Formula & Space group & Case & Method & Remark & Result & experimental value \\
\hline
c-Si & - & Cr-Zn pair (Cr_i–Zn_Si) & HSE & - & binding energy (positive if they attract) (Fermi level at the valence band's top) 1.61 eV; binding energy (positive if they attract) (Fermi level at mid-gap) 1.52 eV; binding energy (positive if they attract) (Fermi level at the conduction band's bottom) 1.27 eV; binding energy (positive if they attract) (between neutral defects) 2.34 eV & - \\
orthorhombic Ba1 Ca2 Si2 Sr1(010) surface & Pmn2_1, no. 31 & - & r²SCAN & - & surface energy 0.63 J/m2 & - \\
tetragonal In1 Se4 Y8 & I4/m, no. 87 & - & r²SCAN+rVV10 & - & resistivity times mean free path along worst axis 41.3 ×10⁻¹⁶ Ω m² & - \\
calcite-type InBO3 & R-3c & Be on B's site & r²SCAN with HSE06 band edges & further charges may be stable & transition level above valence band (0/-1) 1.63 eV; transition level below conduction band (0/-1) 3.07 eV & - \\
Cs2NiPo2 & Immm & (010) surface, 12.6 Å film & GGA-PBEsol & - & surface energy 0.31 J/m2 & - \\
β-cristobalite SiO2 & I-42d, no. 122 & under biaxial strain of +1.6% in the (001) plane, other dimensions fixed & HSE06+BSE & - & binding energy of the lowest direct exciton 1.387 eV; refractive index at 589 nm with excitons 1.540 & unstrained SiO2 (quartz, P3121): refractive index = 1.553 (at 589.3 nm, 293 K); unstrained SiO2 (α-quartz, P3121): exciton binding energy = 0.6 eV (single crystal, approximate, absorption edge minus first exciton peak) \\
monoclinic Sb3 Se2 Te2 & C2/m, no. 12 & - & r²SCAN+rVV10 & metallic, and in good metals electrons carry most of the heat & bulk over shear modulus 3.13; longitudinal sound speed 2.82 km/s; transverse sound speed 1.33 km/s; mean sound speed 1.50 km/s; Debye temperature 143 K; minimum lattice thermal conductivity 0.31 W/(m K) & - \\
tetragonal MnIr(110)/InSe(0001) (P-6m2) contact & - & - & r²SCAN+rVV10 with HSE06 band edges & this method failed a lab check: a barrier's change between two metals on one substrate & electron barrier 0.07 eV; hole barrier 1.03 eV & - \\
monoclinic Ba2 Mg5 Zn4 & C2/m, no. 12 & - & r²SCAN & - & states at the Fermi level 0.55 per eV per atom & - \\
monoclinic As4 S4 & C2/c, no. 15 & - & r²SCAN+rVV10 & - & vibrational free energy (50 K) 37 meV/atom; vibrational free energy (100 K) 32 meV/atom; vibrational free energy (200 K) 12 meV/atom; vibrational free energy (298 K) -18 meV/atom; vibrational free energy (600 K) -151 meV/atom; vibrational free energy (1000 K) -385 meV/atom & - \\
orthorhombic C1 Ni1 Ti3 & Cmcm, no. 63 & - & r²SCAN & - & interband ε2 (0.5 eV) 73; interband ε2 (0.75 eV) 50; interband ε2 (1 eV) 38; interband ε2 (1.25 eV) 38; interband ε2 (1.5 eV) 29; interband ε2 (2 eV) 16 & - \\
α-Pt2Si(112) on cubic BAs(110) & - & - & r²SCAN+rVV10 & - & shortest distance across 2.11 Å; interface dipole 0.33 eV & - \\
Ge48Se27Te25 glass & - & - & r²SCAN with HSE06's shift & a learned potential made the glass & refractive index at 1550 nm 4.222 & - \\
tetragonal LaCuCmO4 & I4mm, no. 107 & - & r²SCAN & - & formation energy with spin-orbit coupling -2.795 eV/atom & - \\
cubic As1 Rh1 Zr1 & F-43m, no. 216 & - & r²SCAN & - & static permittivity 21.4 & - \\
(Gd0.25Y0.75)2Ti2O7 & Fd-3m, no. 227 & random solid solution & r²SCAN & - & volume 11.8 Å³/atom & - \\
orthorhombic Ga2 In1 Sn4 & Cmmm, no. 65 & - & r²SCAN & - & plasma frequency 7.55 eV; rms Fermi velocity 10.8 ×10⁵ m/s; resistivity times mean free path 9.98 ×10⁻¹⁶ Ω m²; lowest plasma frequency 6.62 eV; highest plasma frequency 8.03 eV; resistivity times mean free path along best axis 8.92 ×10⁻¹⁶ Ω m² & - \\
Mg2La3Sn & Cmmm & - & GGA-PBEsol & - & lowest optical phonon at the zone centre (negative if imaginary) 31.23 cm⁻¹ & - \\
monoclinic Co1 Fe2 Mn6 & P2_1/m, no. 11 & - & r²SCAN & - & resistivity times mean free path along worst axis 105 ×10⁻¹⁶ Ω m² & - \\
fergusonite YNbO4 & C2/c, no. 15 & Zr on the Y site & r²SCAN with HSE06 band edges & further charges may be stable & emission width at 300 K (hole capture at charge 0) 0.65 eV & - \\
monoclinic As4 Ni3 Pd1 Ti2 Zr1 & Pm, no. 6 & - & r²SCAN & - & theoretical band gap 0.00 eV & - \\
triclinic Sr2P2S6·10H2O & P-1, no. 2 & - & r²SCAN+rVV10 & - & distance to the next valence band 0.02 eV & - \\
tetragonal Pt2 Si1 Sn1 Sr1 & P4/nmm, no. 129 & - & r²SCAN & - & colour CIELAB (L*) 82; colour CIELAB (a*) -1; colour CIELAB (b*) 5; colour CIELAB (C*) 5 & - \\
rhombohedral O6 Te1 Zn3 & R-3, no. 148 & - & HSE & - & net moment 0.00 μB/atom & - \\